DFT results

compound  symmetry  theory  remark  result
WMo3S8  Pmm2  rev-vdW-DF2  -  unit cell volume 215.1 Å³; number of atoms in the cell 12
RbNa2AgO2  Pnnm  GGA-PBEsol  -  unit cell volume (Z = 2) 226.1 Å³
hafnon (hafnium orthosilicate)  -  B3PW91  -  unit cell volume (Z = 4) 257.3 Å³; volume per atom 10.72 Å³
delta-Pd2Al3  P-3m1  AM05  -  unit cell volume 79.45 Å³; number of atoms in the cell 5
manganese(II) selenide (MnSe)  P63/mmc  CHGNet 0.3.0 (machine-learned potential)  not the ground state; doubtful: it relaxed to a cell whose proportions differ from the given one's by over 8%  unit cell volume 80.03 Å³; number of formula units Z 2
ScPtB4  Cmmm  r²SCAN  -  unit cell volume 236.2 Å³; number of formula units Z 4; volume per atom 9.840 Å³
CsMg2Cd2As3  Pmmm  r²SCAN  -  unit cell volume 219.8 Å³; number of formula units Z 1
LuGa3(NO2)4(NO3)16  I-4  HSE06+D3  -  unit cell volume 2131 Å³; number of formula units Z 2; volume per atom 13.32 Å³
NbTiMo4  Cmmm  BEEF-vdW  -  unit cell volume (12 atoms) 194.8 Å³
Ba4ZrTi2SnO12  R-3m  HSE  -  unit cell volume (hexagonal axes) 805.8 Å³; number of atoms in the cell 60
PbB2O3F2  P63cm  r²SCAN+rVV10  -  unit cell volume (16 atoms) 163.5 Å³; volume per atom 10.22 Å³
ε-NiIn  P6/mmm  HSE  -  unit cell volume (Z = 3) 102.3 Å³
Ba3SnO  P63/mmc  HSEsol  -  unit cell volume (10 atoms) 317.5 Å³
BaSrTiPbO6  Cm  revPBE  -  unit cell volume 290.3 Å³; number of formula units Z 2
PbSn  P3m1  MACE-MPA-0 (machine-learned potential)  doubtful: it relaxed to a cell whose proportions differ from the given one's by over 8%  unit cell volume 206.3 Å³; number of atoms in the cell 6
ordered Na0.5Li0.5NbO3  R3  GGA-PBE  -  unit cell volume (hexagonal axes) 370.6 Å³; number of atoms in the cell 30
Y3GaAl3P7  R3m  GGA-PBEsol  -  unit cell volume (hexagonal axes, Z = 3) 1014 Å³
Ag7Au2  C2/m  HISS  -  unit cell volume (Z = 2) 317.7 Å³
Sc3Rh4Sb  R-3m  r²SCAN  -  unit cell volume (hexagonal axes, 24 atoms) 397.2 Å³; volume per atom 16.55 Å³
TaNb4Pb  Pmmn  r²SCAN  -  unit cell volume 249.4 Å³; number of formula units Z 2
CuHfTaTe5  P-1  r²SCAN+rVV10  -  unit cell volume (Z = 8) 1920 Å³
orthorhombic lanthanum orthoferrite  Pnma  r²SCAN+U+rVV10  -  unit cell volume 242.0 Å³; number of formula units Z 4
Ti8GaSb2  C2/m  r²SCAN  -  unit cell volume 394.0 Å³; number of atoms in the cell 22
H4BN  Amm2  r²SCAN+rVV10  -  unit cell volume 96.24 Å³; number of formula units Z 2
tetrabromosilane (SiBr4)  I-43m  rev-vdW-DF2  -  unit cell volume (10 atoms) 390.8 Å³
cubic PbZrO3  Pm-3m  SevenNet-0 (machine-learned potential)  -  unit cell volume 74.55 Å³; number of formula units Z 1
ZrGeSi4N8  I-4  BEEF-vdW  -  unit cell volume (28 atoms) 307.1 Å³
NbPd3  Pmmn  r²SCAN  -  unit cell volume 122.3 Å³; number of atoms in the cell 8
ordered Na0.5Li0.5Br0.5Cl0.5  R3m  r²SCAN  -  unit cell volume (hexagonal axes) 327.0 Å³; number of atoms in the cell 12
Co2Ni3Ir  C2/m  r²SCAN  -  unit cell volume (24 atoms) 273.4 Å³
titania (TiO2)  P3221  SevenNet-0+D3(BJ) (machine-learned potential)  -  unit cell volume (Z = 3) 151.6 Å³
zinc-blende MgSe  F-43m  r²SCAN  -  unit cell volume 210.3 Å³; number of atoms in the cell 8